Within r2SCAN, MAX-phase Hf2SnN is found to have a K0 of 161 GPa.